Simulation summary

Crystal  Symmetry  Method  Result
Ba2Au3  Cmcm  r2SCAN meta-GGA  conventional cell volume 617.6 Å³; number of atoms in the cell 20
rhombohedral ZnSiN2  #160  vdW-DF-cx  conventional cell volume (hexagonal axes) 126.4 Å³; number of formula units Z 3; volume per atom 10.53 Å³
hexagonal NiTaP  #194  HSE06 hybrid DFT  conventional cell volume 78.73 Å³; number of atoms in the cell 6; volume per atom 13.12 Å³
trigonal NbTaC  #156  PET-OMAD-S (machine-learned potential)  conventional cell volume (Z = 1) 41.14 Å³; volume per atom 13.71 Å³
rhombohedral GaNiMgSr  #160  DFT-LDA  conventional cell volume (hexagonal axes) 257.7 Å³; number of atoms in the cell 12; volume per atom 21.48 Å³
orthorhombic Ru5Ta  #65  MS-B86bl  conventional cell volume 170.5 Å³; number of formula units Z 2
tetragonal GaZn2AgS4  #82  r2SCAN+rVV10  conventional cell volume (16 atoms) 323.8 Å³
tetragonal PbSr4S5  #139  DFT (PBEsol)  conventional cell volume (Z = 2) 528.7 Å³
B1 ScAs  -  DFT (PBEsol)  conventional cell volume 158.4 Å³; number of formula units Z 4
monoclinic Hg4SeS3  #8  DFT (PBEsol)  conventional cell volume 419.3 Å³; number of formula units Z 2
LuBiO4  I-4m2  HSE06 hybrid DFT  conventional cell volume 187.9 Å³; number of atoms in the cell 12
rhombohedral Ti4CO2  #160  r2SCAN+rVV10  conventional cell volume (hexagonal axes) 231.0 Å³; number of atoms in the cell 21
triclinic Sn2In6Mg3  #1  r2SCAN meta-GGA  conventional cell volume 277.8 Å³; number of formula units Z 1
tetragonal HMnO2  #87  DFT (PBEsol)  conventional cell volume 340.3 Å³; number of atoms in the cell 32
Pd2SeS3  P21  r2SCAN meta-GGA  conventional cell volume 250.9 Å³; number of formula units Z 2; volume per atom 20.91 Å³
rhombohedral AgCr6Ge4  #166  DFT (PBE)  conventional cell volume (hexagonal axes, Z = 3) 454.1 Å³
orthorhombic Au3Pd2CuCa6  #65  DFT-LDA  conventional cell volume 504.6 Å³; number of formula units Z 2; volume per atom 21.02 Å³
orthorhombic VSi  #62  HSE06 hybrid DFT  conventional cell volume 102.0 Å³; number of atoms in the cell 8
Al2O3  R-3  DFT (PBEsol)  conventional cell volume (hexagonal axes, 30 atoms) 270.8 Å³
GdGe39SbSe32S7  P1  r2SCAN meta-GGA  conventional cell volume (80 atoms) 2006 Å³
K2PdC2  P-3m1  DFT (PBE)  conventional cell volume (Z = 1) 122.0 Å³
Na2LaReN4  I-4  DFT (PBEsol)  conventional cell volume 278.9 Å³; number of atoms in the cell 16
Sb2Al2N3P  P3m1  HSE06 hybrid DFT  conventional cell volume (8 atoms) 122.1 Å³; volume per atom 15.27 Å³
tetragonal Au5Mg2P2  #123  MS-B86bl  conventional cell volume (9 atoms) 158.2 Å³
cubic perovskite ZrBaO3  -  r2SCAN meta-GGA  conventional cell volume 74.36 Å³; number of formula units Z 1
trigonal Sn4Ni3Pt2  #156  AM05  conventional cell volume 156.1 Å³; number of atoms in the cell 9; volume per atom 17.35 Å³
WN  Pm-3m  DFT-LDA  conventional cell volume 67.42 Å³; number of atoms in the cell 6
monoclinic Na2Zn3Se4O12  #15  BLYP  conventional cell volume (84 atoms) 1351 Å³
tetragonal Al3Ge2  #127  r2SCAN meta-GGA  conventional cell volume (10 atoms) 174.4 Å³; volume per atom 17.44 Å³
tetragonal Al3CuCo3Ru  #99  MACE-MPA-0 (machine-learned potential)  conventional cell volume 99.70 Å³; number of atoms in the cell 8
orthorhombic Cr3VB3C  #38  MACE-MPA-0 (machine-learned potential)  conventional cell volume (Z = 2) 130.9 Å³
rhombohedral TlAgO2  #166  r2SCAN+D3(BJ)  conventional cell volume (hexagonal axes, 12 atoms) 193.5 Å³